Calculated properties

According to r2SCAN meta-GGA, Gd$_{2}$AgAu$_{2}$ intermetallic (#71) has a density of 11.66 g/cm³, a cohesive energy of 4.21 eV/atom and a states at Fermi level of 0.57 per eV per atom.